Simulation summary

We ran r2SCAN+U on Sr18Ni13O42 (P1) and found that its hole effective mass m<sub>h</sub>* at 3° from the (001) normal is 28 m_e.
We ran r2SCAN on monoclinic Sc<sub>2</sub>O<sub>3</sub> and found that its hole effective mass at 10° from the a axis is 1.5 m_e, its m<sub>h</sub>* along b is 1.8 m_e and its hole effective mass m<sub>h</sub>* at 10° from the (001) normal is 3.9 m_e.